First-principles data

With r²SCAN, we obtain for the (100) face of TiN (titanium(III) nitride) (remark: on (100), nearest to N and Ti) a r2SCAN H2(g) dissociative chemisorption barrier of 0.82 eV, an Ea(H2* dissociation, r2SCAN) of 0.90 eV, an ETS(H2 dissociation, r²SCAN) of 0.82 eV and a dissociative chemisorption energy of H2 with fragments on neighbouring sites at the r²SCAN level of 0.74 eV.
Calculations on the (001) surface of Ni3ZnB2 in C2/m with r²SCAN (remark: on (001), nearest to Ni) yield a r2SCAN H2(g) dissociative chemisorption barrier of 0.49 eV, an ETS(H2 dissociation, r²SCAN) of 0.49 eV and a dissociative chemisorption energy of H2 with fragments on neighbouring sites at the r²SCAN level of -0.18 eV.
With r²SCAN, we obtain for the (001) surface of Pd5CdSe in P4/mmm a r2SCAN H2(g) dissociative chemisorption barrier of 0.01 eV, an ETS(H2 dissociation, r²SCAN) of 0.01 eV and a dissociative chemisorption energy of H2 with fragments on neighbouring sites at the r²SCAN level of -0.62 eV.
Calculations on the (130) face of Hf3GeN in Cmcm with r²SCAN (remark: on (130), with the saddle 0.26 eV below the gas) yield a r2SCAN H2(g) dissociative chemisorption barrier of 0.00 eV.